TiZrGeSi3 (C2) by LDA → cell volume V 181.8 Å³, number of atoms in the cell 12, volume per atom 15.15 Å³
Sr3GeO5 (P-43m) by HSE12 → volume of the conventional unit cell 148.1 Å³, number of formula units Z 1, volume per atom 16.46 Å³
Rh3Sr2Sb2 (C2/m) by r2SCAN → conventional cell volume 329.6 Å³, number of formula units Z 2
Sc2BaO2 (I4/mmm) by HISS → cell volume V (Z = 2) 244.3 Å³, volume per atom 24.43 Å³